* YB3C [#65]: r²SCAN cell volume V 226.6 Å³, number of formula units Z 4
* ordered Ta0.5Nb0.5P [#8]: GGA-PBEsol unit cell volume 248.1 Å³, number of atoms in the cell 16, volume per atom 15.51 Å³
* KLaSiCO6 [#31]: GGA-PBEsol unit-cell volume (20 atoms) 294.4 Å³
* Ca2HFCl2 [P-4m2]: HSE12 unit cell volume 102.5 Å³, number of formula units Z 1, volume per atom 17.08 Å³
* TaSi5C6 [#156]: GFN1-xTB (tight binding) unit cell volume (12 atoms) 140.5 Å³, volume per atom 11.71 Å³
* Y2Pt3PdZn2 [#156]: r²SCAN+SOC volume of the conventional unit cell (Z = 1) 148.0 Å³
* ordered PbTe0.25Se0.75 [#12]: PET-OMAD-S (machine-learned potential) cell volume (32 atoms) 962.0 Å³
* ZrTi3N4 [#221]: PET-MAD-S 1.6 (machine-learned potential) volume of the unit cell 82.46 Å³, number of formula units Z 1
* BaRhBiO6 [P-31c]: MACE-MPA-0 (machine-learned potential) unit-cell volume 309.8 Å³, number of formula units Z 2
* La3CuSnS7 [#173]: r²SCAN volume of the conventional unit cell 567.6 Å³, number of formula units Z 2, volume per atom 23.65 Å³
* Lu2B [#164]: r²SCAN unit cell volume 117.3 Å³, number of formula units Z 2, volume per atom 19.55 Å³
* SiGe [Ama2]: GFN1-xTB (tight binding) unit-cell volume 369.6 Å³, number of formula units Z 8
* shandite-type Ni3Sn2S2 [#166]: r²SCAN+rVV10 unit cell volume (hexagonal axes) 336.2 Å³, number of atoms in the cell 21
* ruthenium sesquisilicide [#139]: GGA-PBEsol unit-cell volume 127.7 Å³, number of atoms in the cell 10, volume per atom 12.77 Å³
* NbPtSi [P4/nmm]: GGA-PBEsol conventional cell volume 91.80 Å³, number of formula units Z 2
* Mg2MnH7 [#42]: r²SCAN cell volume 290.4 Å³, number of formula units Z 4
* C16 copper dialuminide: B3LYP unit cell volume (12 atoms) 182.4 Å³, volume per atom 15.20 Å³
* Rb5NaF6 [C2/m]: r²SCAN volume of the conventional unit cell (Z = 2) 494.2 Å³
* CoF2 [P42/mnm]: r²SCAN+U unit-cell volume 70.20 Å³, number of formula units Z 2
* LiCuIn2Te4 [#121]: r²SCAN+D3(BJ)-ATM unit cell volume (16 atoms) 497.8 Å³, volume per atom 31.11 Å³
* orthorhombic copper germanate: r²SCAN+D3(BJ) volume of the conventional unit cell (10 atoms) 116.8 Å³
* SrPt4O8 [R-3m]: r²SCAN+rVV10 cell volume V (hexagonal axes) 595.0 Å³, number of formula units Z 3
* RbAuS [#63]: PET-OMat-S (machine-learned potential) (remark: doubtful: it relaxed to a cell whose proportions differ from the given one's by over 8%) unit cell volume 393.4 Å³, number of formula units Z 4
* rhodium: GGA-PBEsol unit cell volume 54.16 Å³, number of atoms in the cell 4, volume per atom 13.54 Å³